Task: estimate the DFT-r2SCAN result for Bi2Ga2Al2O9 (Pbam, no. 55).
Answer: magnitude of e²qQ/h at the Ga site 12.5 MHz, highest nuclear quadrupole resonance frequency of gallium 7.19 MHz, zz component of the Al electric-field-gradient tensor in its principal axis system -0.88 ×10²¹ V/m², asymmetry parameter of the electric field gradient at Al 0.58, magnitude of e²qQ/h at the Al site 3.12 MHz and highest nuclear quadrupole resonance frequency of aluminum 0.884 MHz

Q: What does DFT-r2SCAN give for Sr2CaPN (P4/mmm)?
A: The magnitude of e²qQ/h at the Ca site is 12.6 MHz, the highest nuclear quadrupole resonance frequency of calcium is 2.69 MHz, the zz component of the P electric-field-gradient tensor in its principal axis system is -2.66 ×10²¹ V/m², the asymmetry parameter of the electric field gradient at P is 0.00, the zz component of the N electric-field-gradient tensor in its principal axis system is 0.42 ×10²¹ V/m² and the asymmetry parameter of the electric field gradient at N is 0.00.

Task: estimate the DFT-r2SCAN result for Ca2Ni4InSi3 (P-4m2, no. 115).
Answer: magnitude of e²qQ/h at the In site 121 MHz and highest nuclear quadrupole resonance frequency of indium 20.1 MHz

Q: What does r2SCAN+rVV10 give for C5H7NO (P21/c)?
A: The magnitude of e²qQ/h at the N site is 2.67 MHz and the highest nuclear quadrupole resonance frequency of nitrogen is 2.29 MHz.